First-principles data

trigonal TiSn₂S₆ (P3̄1m, No. 162) by LDA -> conventional cell volume 183.2 Å³, number of atoms in the cell 9
BaZnIrO5 (C2/c) by r²SCAN -> volume of the unit cell (32 atoms) 445.4 Å³
rhombohedral SnPbGe₂ (R3m, No. 160) by PBE -> volume of the conventional unit cell (hexagonal axes) 378.0 Å³, number of formula units Z 3, volume per atom 31.50 Å³
AgCuCdSiSe4 (Pc) by r²SCAN -> volume of the unit cell 382.9 Å³, number of atoms in the cell 16
orthorhombic HfTi₃Si₄ (Pmm2, No. 25) by PBE -> cell volume 124.8 Å³, number of formula units Z 1
orthorhombic NaLiBaMgP₂ (Pmc2₁, No. 26) by r²SCAN -> volume of the conventional unit cell (Z = 2) 273.7 Å³
monoclinic CuHgH₂F₆ (P2₁/c, No. 14) by r²SCAN+U -> cell volume V (20 atoms) 242.2 Å³
monoclinic PbSn₅S₆ (C2/m, No. 12) by PBEsol -> cell volume (Z = 2) 573.7 Å³
tetragonal Pt₂Ni₂GeSi (P4mm, No. 99) by rev-vdW-DF2 -> cell volume V 80.01 Å³, number of formula units Z 1
ThPdPH (P-6m2) by r²SCAN -> volume of the unit cell (Z = 1) 62.44 Å³
Sn5Si3 (P3m1) by PET-OMAD-S (machine-learned potential) -> unit cell volume 229.0 Å³, number of atoms in the cell 8
tetragonal TiTaRu₂ (P4/mmm, No. 123) by MACE-MPA-0 (machine-learned potential) -> cell volume V (Z = 1) 60.61 Å³
orthorhombic InGaB₂As₄ (Amm2, No. 38) by HSE06 -> unit cell volume (16 atoms) 305.7 Å³
VPt2Sb3 (P1) by r²SCAN+rVV10 -> unit cell volume 1496 Å³, number of formula units Z 12
cubic VW (Pm3̄m, No. 221) by r²SCAN -> conventional cell volume 28.80 Å³, number of formula units Z 1
ZnSnAs2 (Cm) by r²SCAN -> unit cell volume 202.5 Å³, number of atoms in the cell 8, volume per atom 25.31 Å³